First-principles data

PBEsol gives titanium tin oxide (TiSn3O8) in Immm (+2% biaxial (001) strain at constant perpendicular cell length) a conduction-band effective mass of 0.31 m₀.
r2SCAN+rVV10 predicts that Li2SeO3 in P-1 has a volume of 12.0 Å³/atom.
rVV10 gives LaBiH2I4 in C2/m a conduction-band effective mass of 0.51 m₀.
r2SCAN predicts that SrPbGeO4 in P212121 (at 300 K) has an intragrain lattice thermal conductivity along a for a grain size of 100 nm of 1.1 W/mK, an intragrain lattice thermal conductivity along b for a grain size of 100 nm of 1.1 W/mK and a single-grain lattice thermal conductivity κl (c axis, 100 nm grain) of 1.2 W/mK.
TASK predicts that actinium mononitride in Fm-3m has a calculated VBM–CBM gap of 0.63 eV.
r2SCAN predicts that V3Co2Pt3 intermetallic in Pmmm has a total DOS at the Fermi energy calculated with SOC of 0.73 per eV per atom and an atomisation energy per atom including spin-orbit effects of 5.19 eV per atom.
r2SCAN+rVV10 gives Cs2HgO2 in I4/mmm a Cs 5p electron count per atom (filled states) of 5.9, a band center ε_5p − E_VBM of occupied Cs states of -7.73 eV, a Hg 5d electron count per atom (filled states) of 9.6, a band center ε_5d − E_VBM of occupied Hg states of -6.51 eV, an O 2p electron count per atom (filled states) of 5.2 and a band center ε_2p − E_VBM of occupied O states of -1.34 eV.
r2SCAN+rVV10 gives TlYGeBr6 in P312 a Ge 4p electron count per atom (filled states) of 1.6, a Br 4p electron count per atom (filled states) of 5.3 and a band center ε_4p − E_VBM of occupied Br states of -2.19 eV.
r2SCAN gives Ca3In12Ga intermetallic in P4/mmm a worst-axis ρ0λ of 24.5 ×10⁻¹⁶ Ω m².
HSE06+SOC predicts that n-type conduction in monoclinic aluminium niobate has a thermopower S with 1e+18 carriers/cm³ at 600 K of -703 μV K⁻¹, a thermopower S with 1e+19 carriers/cm³ at 600 K of -505 μV K⁻¹, a thermopower S with 1e+20 carriers/cm³ at 600 K of -308 μV K⁻¹ and a thermopower S with 1e+21 carriers/cm³ at 600 K of -122 μV K⁻¹.
HSE06 predicts that CuMgGeO4 in Imma has a size of the largest magnetic moment inside any copper atomic sphere of 0.75 μB and a size of the largest magnetic moment inside any oxygen atomic sphere of 0.12 μB.
r2SCAN with HSE06 band edges gives a Br-on-Se substitution in scandium sesquiselenide in Fddd (site 16e, (x, y, z) = (0.37, 0.12, 0.12), μ limit with the lowest defect E_form) (remark: further charges may be stable) a defect formation energy of the +1 charge state for EF at the valence band edge of -1.07 eV and a defect formation energy of the 0 charge state for EF at the valence band edge of 0.37 eV.